1. La4Cu6MnS10 in P-1: B3LYP calculated VBM–CBM gap 2.95 eV
2. ErO(NO3) in Aem2: HSE06 (remark: 4f levels left out) calculated VBM–CBM gap 4.56 eV
3. sodium metagallate in No. 166: HSE06 calculated VBM–CBM gap 2.62 eV
4. SrSnBi in No. 8: HSE06 calculated VBM–CBM gap 0.00 eV
5. W2Re10C7 in No. 194: r2SCAN calculated VBM–CBM gap 0.00 eV
6. brownmillerite-type Sr2In2O5, +0.8% [100] uniaxial strain: HSE06 calculated VBM–CBM gap 2.29 eV
7. ordered Al0.5In0.5P0.25As0.25Sb0.5 in No. 38: r²SCANh calculated VBM–CBM gap 1.01 eV
8. Pt2Cu2AsPS4 in No. 8: HISS+SOC (remark: doubtful) calculated VBM–CBM gap 1.11 eV
9. ordered Rb0.5K0.5Cl in No. 225: HSE06 calculated VBM–CBM gap 6.20 eV
10. MoIrAl in Imma, (100) surface, 13.7 Å film: optB86b-vdW calculated VBM–CBM gap 0.00 eV
11. InIrBr6 in No. 5: HSE06 calculated VBM–CBM gap 3.16 eV
12. AgCu2AuSn2 in No. 107, [110]–[001] shear strain: +5.4%: HSE06 calculated VBM–CBM gap 0.00 eV
13. Rb4Ac3NpTe8 in No. 166: r²SCAN+rVV10 calculated VBM–CBM gap 1.41 eV
14. K3NaCu2P2 in Pm: HSE06 calculated VBM–CBM gap 1.67 eV
15. Cs2PbF6 in No. 225: GW (G0W0 from HSE06) calculated VBM–CBM gap 8.11 eV
16. LaAgNb2O7 in I-4m2: HSE06 calculated VBM–CBM gap 2.63 eV
17. KCrVCl6 in No. 163: HSE06 calculated VBM–CBM gap 1.99 eV
18. KAg2SbSe4 in No. 121, (100) plane strained biaxially by -0.5%: HSE06 calculated VBM–CBM gap 1.07 eV
19. zirconium monotelluride in No. 129: HSE06 calculated VBM–CBM gap 0.00 eV
20. PtAu5 in C2/m, at 4 GPa: HSE12 calculated VBM–CBM gap 0.00 eV
21. Hg15Cd16RuO16Se16 in No. 1: HSE06 calculated VBM–CBM gap 0.00 eV
22. CGa4Br6O in No. 160, at 1 GPa: DD-r²SCANH+SOC calculated VBM–CBM gap 3.84 eV
23. K3Mg2H7 in No. 139: HSE06 calculated VBM–CBM gap 4.52 eV
24. Cs4MnS4 in P42/nmc: r²SCAN+rVV10 calculated VBM–CBM gap 0.20 eV